Simulation summary

With G0W0@r2SCAN, we obtain for CoAl2 [Fddd] (start: r²SCAN) a quasiparticle renormalization factor Z at EF from G₀W₀ on top of r²SCAN of 0.64, a G0W0/r2SCAN relative band narrowing at EF of 25 % and a r2SCAN+G0W0 occupied QP bandwidth of 11.50 eV.